zincblende cadmium telluride by Stillinger-Weber (force field) → unit cell volume 275.4 Å³, number of atoms in the cell 8
TlK2PO4 in No. 44 by DFT (PBEsol) → volume of the conventional unit cell (16 atoms) 274.1 Å³, volume per atom 17.13 Å³
Hg2Cd3S4Se in No. 44 by PET-MAD-S 1.6 (machine-learned potential) → conventional cell volume 423.3 Å³, number of atoms in the cell 20, volume per atom 21.17 Å³
Ta2TcB2 in P4/mbm by DFT (r2SCAN) → unit-cell volume 118.2 Å³, number of atoms in the cell 10
Sn2GaPtBa in No. 107 by DFT (r2SCAN) → volume of the unit cell (10 atoms) 252.4 Å³
PtTe8 in No. 148 by r²SCAN+rVV10 → volume of the unit cell (hexagonal axes, Z = 3) 780.3 Å³, volume per atom 28.90 Å³
TaCuF6 in No. 132 by DFT (PBEsol) → volume of the conventional unit cell 201.7 Å³, number of formula units Z 2
PdKRb2Cl4F2 in No. 12 by PET-MAD-S 1.6 (machine-learned potential) → volume of the unit cell (20 atoms) 511.9 Å³
Nd2CuScS5 in Cmc21 by DFT (r2SCAN) → unit-cell volume 735.8 Å³, number of formula units Z 4
Hf4CN in No. 65 by DFT (PBEsol) → volume of the unit cell 186.2 Å³, number of formula units Z 2
rutile titanium dioxide by DFT (r2SCAN) → volume of the conventional unit cell 62.41 Å³, number of atoms in the cell 6, volume per atom 10.40 Å³
AgCuAu3Sn3 in P3m1 by DFT (r2SCAN) → cell volume (8 atoms) 169.7 Å³
Mn3Sc2Ge in No. 194 by DFT (PBEsol) → cell volume V 167.8 Å³, number of atoms in the cell 12
Re3V in No. 65 by DFT (PBE) → cell volume V (Z = 2) 116.3 Å³
Ca2LiPO in No. 123 by PBEsol+D3 → cell volume (5 atoms) 83.04 Å³
Co6W3Ta in No. 1 by DFT (r2SCAN) → unit cell volume (Z = 1) 125.2 Å³